Simulation summary

full-Heusler MnFe2Ge was studied in HSE06 (remark: doubtful), where its cell volume (Z = 4) equals 219.4 Å³.